DFT results

r²SCAN+rVV10 with HSE06 band edges gives a P-on-S substitution in NbS4 [C2/c] (8f site, fractional coordinates 0.25, 0.44, 0.56) a ZPL position for electron capture by a center of charge 0 of 0.93 eV, a Franck–Condon shift for electron capture at charge 0 of 0.16 eV, a mean phonon energy ħω for electron capture at q = 0 of 25 meV, a lower bound on the HR factor for electron capture at charge 0 of 6.2, a classical nonradiative multiphonon (NMP) barrier for electron capture in charge state 0 of 0.96 eV and a photoluminescence peak energy for radiative recombination of a conduction-band electron with the defect in charge state 0 of 0.77 eV. r²SCAN gives Fe6Ga [R-3m] a product of resistivity and electron mean free path along the least favourable axis of 12.5 ×10⁻¹⁶ Ω m² and a transport spin polarization of 82 %. PBEsol gives a WRu3(100) slab [I4/mmm] (3.8 Å thick film) an electronic DOS in a window of about ±0.2 eV centered on the Fermi energy of 1.575 states/eV per atom. r²SCAN+rVV10 predicts that CsNa4Br5 [C2/m] has an E_above_hull of 54 meV per atom, an atomisation energy per atom of 3.07 eV atom⁻¹ and a theoretical density of 3.43 g/cm³. r²SCAN predicts that Sr3Ag9Zn2 [Immm] has a volume-specific absorption cross-section σ_abs/V of a small sphere in H₂O (400–700 nm) of 27 μm²/μm³ and a volume-specific absorption cross-section σ_abs/V of a small sphere in H₂O (700–1350 nm) of 3.7 μm²/μm³. r²SCAN gives Ta6W [C2/m] a shortest Ta–W bond length of 2.78 Å and a shortest Ta–Ta bond length of 2.82 Å. HSE06 gives Rb3TlBr4 [I4/mmm] a computed minimum vertical gap between the valence and conduction bands of 4.26 eV, a computed band gap with SOC of 3.65 eV and a computed SOC-corrected minimum direct gap of 3.65 eV. r²SCAN + spin-orbit coupling gives holes in Pb4ZrTi3O12 [I4mm] a thermoelectric power (TEP) at 600 K with doping of 1e+18 per cubic centimetre of 586 uV/K, a thermoelectric power (TEP) at 600 K with doping of 1e+19 per cubic centimetre of 389 uV/K, a thermoelectric power (TEP) at 600 K with doping of 1e+20 per cubic centimetre of 199 uV/K and a thermoelectric power (TEP) at 600 K with doping of 1e+21 per cubic centimetre of 62 uV/K. r²SCAN gives V2Co9Al [P4/mmm] a bulk modulus K of 197 GPa. r²SCAN+rVV10 gives C16H11ClO2 [P-1] an average net Bader charge per C atom of 0.12 e, an average net Bader charge per H atom of 0.07 e, an average net Bader charge per O atom of -1.20 e and an average net Bader charge per Cl atom of -0.28 e. PET-MAD-S 1.6+D3(BJ) (machine-learned potential) gives MgSc2Te4 [R-3m] an elastic tensor component C44 of 13.86 GPa and a Poisson's ratio (Hill) of 0.242. r²SCAN gives a Ta2Nb9(001) slab [C2/m] (18.6 Å thick film) a computed Eg of 0.00 eV.